crystal & space group & theory & permittivity at 633 nm (ε1) & permittivity at 633 nm (ε2) \\
\hline
La3Ni2Rh2As4 & P-3m1 & r²SCAN & 2.9 & 14 \\
monoclinic CaMg$_{11}$Rh & C2/m, #12 & r²SCAN & -16 & 15 \\